Calculated properties

In7IrTaO8 in F-43m, No. 216
functional: HSE06
largest unsigned sphere-projected magnetic moment among indium sites: 0.15 μ_B

antifluorite Na2Te
functional: B3LYP
length of lattice vector a: 7.348 Å
experimental value: a = 7.329 Å (antifluorite)

Sr2VGeO6 in Fm-3m, No. 225, +1.5% shear strain between [001] and [110]
functional: PBEsol+DMFT
largest long-lived d-shell local moment in the paramagnetic state: 0.982 μ_B
highest instantaneous on-site magnetic moment of the d electrons: 1.536 μ_B

MgCdHg2Se4 in I-42m, No. 121, +0.8% uniaxial strain along [100]
functional: r2SCAN
theoretical E_g (direct): 0.633 eV

La2ZnPdO6 in P21/c, No. 14, F-on-O substitution, site 4e at 0.34 0.21 0.05
functional: r2SCAN with HSE06 band edges
(+/0) level relative to the valence band maximum: 2.14 eV
(+/0) level's depth below the conduction band minimum: 0.80 eV
(0/-) level relative to the valence band maximum: 2.84 eV
(0/-) level's depth below the conduction band minimum: 0.10 eV

Pb2ScBiO6 in R-3, No. 148, +1.5% uniaxial strain along [0001]
functional: HSE06
mean lateral strain ε_lat: -0.279 %

Mg6Pd5Pt in Cmmm, No. 65
functional: r2SCAN
real permittivity ε′ at 633 nm: -9.8
imaginary permittivity ε″ at 633 nm: 9.9

Sr2RhAg2 in C2/m, No. 12
functional: r2SCAN
CIELAB lightness L*: 76
colour parameter a*: 0.00
b* value: 1
C* (CIELAB color): 1